DFT results

zinc-blende ZnS (F-43m), -0.8% biaxial strain in the (110) plane by HSE06 -> calculated band gap 3.33 eV [experiment: unstrained ZnS (zincblende, F-43m): band gap = 3.66 eV (300 K, direct)]
Mg3NF3 (Pm-3m), holes by HSE06 with spin–orbit coupling -> Seebeck coefficient at 600 K (doping 1e+18 per cm³) 771 μV/K, Seebeck coefficient at 600 K (doping 1e+19 per cm³) 572 μV/K, Seebeck coefficient at 600 K (doping 1e+20 per cm³) 376 μV/K, Seebeck coefficient at 600 K (doping 1e+21 per cm³) 194 μV/K
triclinic CuC2H4SI (No. 2) by r²SCAN+rVV10 -> net moment 0.00 μB per atom
cubic YCu4Au (No. 216) by r²SCAN -> reflectance (450 nm) 54 %, reflectance (550 nm) 53 %, reflectance (633 nm) 41 %, reflectance (650 nm) 40 %
FeCo2Ge4 (C2/m), +2.4% biaxial strain in the (001) plane by BEEF-vdW -> net moment 0.16 μB per atom
orthorhombic Sr3Al8 (No. 71) by r²SCAN -> unscreened plasma energy of free electrons 3.69 eV, least unscreened plasma energy over polarisations 1.65 eV, lowest plasmon 12.42 eV, sunlight absorbed by an opaque piece 43 %, daylight through a 10 nm film 19 %, width of hyperbolic range 0.14 eV
Ag2GeS3 (Cmc21), V on Ge's site, in the growth that favours it most by r²SCAN with HSE06 band edges -> formation energy with Fermi level in mid gap 0.34 eV
orthorhombic LaNiZn (No. 62) by r²SCAN -> density 7.48 g/cm³, energy above competing phases 5 meV/atom, cohesive energy 3.71 eV/atom, states at Fermi level 0.68 per eV per atom
monoclinic AgIr(SO4)2 (No. 12), fluorine at the oxygen position, 4i position, fractional coordinates 0.29, 0, 0.89 by r²SCAN with HSE06 band edges -> transition level above valence band (+1/-1) 1.45 eV, transition level below conduction band (+1/-1) 2.18 eV
ScVTe2O8 (P21/c) by r²SCAN+rVV10 -> calculated least direct gap with spin-orbit coupling 3.00 eV
tetragonal Hf2Si (No. 140), uniaxially strained by -1% along [110] by AM05 -> volume 18.0 Å³ per atom
tetragonal GaSbO4 (No. 109) by r²SCAN -> electronic permittivity 4.08, ionic permittivity 7.82, refractive index 2.02, birefringence 0.074, reflectance below the gap 0.114, electronic polarisability 7.80 Å³ per formula unit
C10H18N2O7 (Pc) by r²SCAN+rVV10 -> mean Bader basin volume (C) 6.6 Å³, mean Bader basin volume (H) 4.6 Å³, mean Bader basin volume (O) 16.5 Å³, mean Bader basin volume (N) 8.2 Å³
rhombohedral Cs2ScPu3O12 (No. 166) by r²SCAN -> energy of formation -2.70 eV per atom
tetragonal NbRu5Al4 (No. 123), P = 1.5 GPa by MS-B86bl -> volume 13.8 Å³ per atom
amorphous SiO2, Ba on Si's site, mean over sites by HSE06 (remark: this method failed its lab check; a learned potential made the glass; HSE06 spreads holes too much in silica) -> transition level above valence band (0/-1) 3.84 eV, transition level below conduction band (0/-1) 3.65 eV, transition level above valence band (-1/-2) 4.21 eV, transition level below conduction band (-1/-2) 3.29 eV, transition level above valence band (0/-2) 4.03 eV, transition level below conduction band (0/-2) 3.47 eV